DFT results

| compound | space group | functional | result |
|---|---|---|---|
| Ca2PbBr6 | P-31m | r2SCAN+D3(BJ) | conventional cell volume 301.2 Å³; number of atoms in the cell 9; volume per atom 33.47 Å³ |
| marcasite-type OsP2 | - | r²SCAN | conventional cell volume (Z = 2) 88.92 Å³ |
| tetragonal Mg3 Se4 Zn1 | No. 121 | r2SCAN+rVV10 | conventional cell volume 401.9 Å³; number of formula units Z 2 |
| orthorhombic Al1 Ba1 Ge2 Ni1 | No. 22 | HSE06 | conventional cell volume 404.8 Å³; number of formula units Z 4; volume per atom 20.24 Å³ |
| trigonal Al2 Mg1 Pt2 Y1 | No. 164 | r²SCAN | conventional cell volume 109.5 Å³; number of atoms in the cell 6; volume per atom 18.25 Å³ |
| Rb2AuBr | R3m | HSE06 | conventional cell volume (hexagonal axes, Z = 3) 525.9 Å³; volume per atom 43.83 Å³ |
| Nb4ZnC3 | P63/mmc | r²SCAN | conventional cell volume (16 atoms) 205.9 Å³ |
| orthorhombic B2 Be1 | No. 63 | r²SCAN | conventional cell volume 92.16 Å³; number of formula units Z 4 |
| monoclinic Cu2 Fe2 Ni2 Pt1 | No. 12 | EAM (force field) | conventional cell volume (14 atoms) 161.8 Å³ |
| tetragonal Co1 Nb4 Si1 | No. 124 | GGA-PBE | conventional cell volume 192.5 Å³; number of formula units Z 2 |
| Sr2SeIBr | P21/m | GGA-PBE | conventional cell volume (10 atoms) 413.0 Å³; volume per atom 41.30 Å³ |
| monoclinic Ba2 Bi2 Ge1 | No. 12 | r²SCAN | conventional cell volume 750.3 Å³; number of atoms in the cell 20; volume per atom 37.52 Å³ |